Simulation summary

crystal & space group & system & method & longest Fe–neighbour distance in the first coordination sphere [Å] & strain component in the direction normal to (100) [%] \\
\hline
orthorhombic intermetallic FeCo$_{4}$Cu$_{3}$ & Pmmm, #47 & ε$_{biax}$ = +2% in the (100) plane & PBEsol & 2.535 & -2.790 \\